[r²SCAN+rVV10 shifted to the HSE06 gap] yttrium thiophosphate (C2/m): theoretical E_onset − Eg = 0.42 eV, photon energy hν at the 10 per micron onset of direct absorption = 3.76 eV, absorption coefficient at 589 nm from direct transitions = 0.00 per μm, ideal solar conversion efficiency of a 0.5 micron thick PV cell without phonon-assisted absorption = 4.5 %
[r²SCAN shifted to the HSE06 gap + SOC] Cs2Y2Te3Se (P3m1): theoretical E_onset − Eg = 0.99 eV, photon energy hν at the 10 per micron onset of direct absorption = 2.72 eV, absorption coefficient at 589 nm from direct transitions = 0.00 per μm, ideal solar conversion efficiency of a 0.5 micron thick PV cell without phonon-assisted absorption = 6.5 %
[r²SCAN shifted to the HSE06 gap] Na3CeU2N6 (C2/m): theoretical E_onset − Eg = 0.04 eV, photon energy hν at the 10 per micron onset of direct absorption = 2.51 eV, absorption coefficient at 589 nm from direct transitions = 0.00 per μm, ideal solar conversion efficiency of a 0.5 micron thick PV cell without phonon-assisted absorption = 11.8 %
[r²SCAN+rVV10 shifted to the HSE06 gap] Ba8P5H (I-4): theoretical E_onset − Eg = 0.04 eV, photon energy hν at the 10 per micron onset of direct absorption = 2.17 eV, absorption coefficient at 589 nm from direct transitions = 6.6 per μm, ideal solar conversion efficiency of a 0.5 micron thick PV cell without phonon-assisted absorption = 23.2 %